First-principles data

crystal; symmetry; functional; result
BaPdGa3; I4mm; TM; average volume per atom 21 Å³ per atom
FeClF; P42/mmc; HSE06 hybrid DFT; theoretical minimum vertical gap between the valence and conduction bands 4.39 eV